Simulation summary

When La2GaGe3 [Pmm2] is calculated with DFT-r2SCAN, the volume of the unit cell is 142.9 Å³ and the number of formula units Z is 1.
When ordered MoSb0.5P0.5 [P-6m2] is calculated with DFT-PBEsol, the volume of the unit cell is 65.86 Å³ and the number of atoms in the cell is 4.
When YMn2C2 [Fddd] is calculated with DFT-r2SCAN, the volume of the unit cell is 476.8 Å³ and the number of formula units Z is 8.
We ran DFT (LDA) on full-Heusler ZrNi2Ga and found that its volume of the unit cell (Z = 4) is 213.1 Å³ and its volume per atom is 13.32 Å³.
We ran MS1 on BaTiO3 [Amm2] and found that its volume of the unit cell is 129.3 Å³ and its number of formula units Z is 2.
We ran DFT-PBEsol on ordered GaSb0.25As0.75 [P-43m] and found that its volume of the unit cell is 198.2 Å³ and its number of atoms in the cell is 8.
When Ni3In [P63/mmc] is calculated with PET-OMat-S (machine-learned potential), the volume of the unit cell (8 atoms) is 104.1 Å³.
We ran DFT-r2SCAN on Y2RhSe [Cmcm] and found that its volume of the unit cell (Z = 4) is 367.0 Å³.